DFT results

Calculations on Ba2ZnAsSb (Cmc21) with r2SCAN (remark: doubtful: the gap is so narrow that the bands may be inverted) yield an orientationally averaged effective hole mass (harmonic average) of 0.229 m0.
With r2SCAN, we obtain for La2Pt3AuGe4 (P-4m2) a shear modulus G of 44.6 GPa, an elastic modulus of 120 GPa, a Poisson ratio of 0.35, a volumetric mass density of 11.3 g/cc, a bulk modulus of 129 GPa and an elastic anisotropy index Aᵁ of 0.43.